| crystal | symmetry | method | result |
|---|---|---|---|
| TaTiW2Mo2 | I4/mmm | r²SCAN | unit-cell volume (24 atoms) 384.2 Å³ |
| Li3Ba2NbN4 | C2/c | r2SCAN+rVV10 | cell volume V (40 atoms) 607.2 Å³ |
| monoclinic CaNpF6 | P21/m | r²SCAN | unit cell volume (Z = 2) 202.6 Å³; volume per atom 12.66 Å³ |
| 2H-SiC | P63mc | GFN1-xTB (tight binding) | volume of the conventional unit cell 45.27 Å³; number of atoms in the cell 4 |
| Po2Te3 | R-3m | GGA-PBEsol | volume of the conventional unit cell (hexagonal axes, 15 atoms) 494.5 Å³ |
| trigonal Ga2AlNAs2 | P3m1 | LDA | conventional cell volume (Z = 1) 110.2 Å³ |
| double perovskite LiLa2MoO6 | - | HSE06 | unit-cell volume (20 atoms) 251.8 Å³ |
| orthorhombic Ti2Nb | Pmmn | r²SCAN | unit cell volume 210.8 Å³; number of formula units Z 4 |
| monoclinic Ge3Sn4Si | Cm | GGA-PBE | cell volume (16 atoms) 476.8 Å³ |
| KAl3SnP4 | R3m | r2SCAN+rVV10 | volume of the conventional unit cell (hexagonal axes, Z = 3) 620.7 Å³ |
| tetragonal LaIrIn5 | P4/mmm | SevenNet-l3i5 (machine-learned potential) | unit cell volume (7 atoms) 172.9 Å³ |
| Sc2MgGa | Fm-3m | r²SCAN | volume of the unit cell (16 atoms) 323.4 Å³ |
| SbF5 | P63/mmc | optB88-vdW | volume of the conventional unit cell 179.0 Å³; number of formula units Z 2 |
| rhombohedral HfZr4N5 | R-3m | GGA-PBE | volume of the unit cell (hexagonal axes, 30 atoms) 361.4 Å³ |
| orthorhombic SiH3Cl (chlorosilane) | Cmc21 | r2SCAN+rVV10 | unit cell volume (Z = 4) 312.4 Å³ |
| orthorhombic NdMg4Ga2 | Cmmm | r²SCAN | unit-cell volume (14 atoms) 311.5 Å³; volume per atom 22.25 Å³ |
| monoclinic CuHgScTe3 | Cm | r²SCAN | unit cell volume (12 atoms) 383.4 Å³; volume per atom 31.95 Å³ |
| Fr2KLuI6 | Fm-3m | r2SCAN+rVV10 | conventional cell volume (40 atoms) 1920 Å³ |
| monoclinic Au2AgSn6 | C2/m | r²SCAN | unit cell volume 435.1 Å³; number of formula units Z 2 |
| Be(N3)Cl | P-6 | r2SCAN+rVV10 | unit cell volume 233.4 Å³; number of formula units Z 3; volume per atom 15.56 Å³ |
| hexagonal LaIr5 | P6/mmm | CHGNet 0.3.0 (machine-learned potential) | unit cell volume (Z = 1) 109.0 Å³; volume per atom 18.16 Å³ |
| tetragonal strontium tungstate | - | HSE06 | unit-cell volume (Z = 4) 355.9 Å³; volume per atom 14.83 Å³ |
| trigonal LiCoCrF6 | P-31c | PBE+U | unit cell volume 200.3 Å³; number of atoms in the cell 18 |
| spinel CuCr2Se4 | - | PET-OMat-S (machine-learned potential) | volume of the unit cell 1123 Å³; number of formula units Z 8; volume per atom 20.05 Å³ |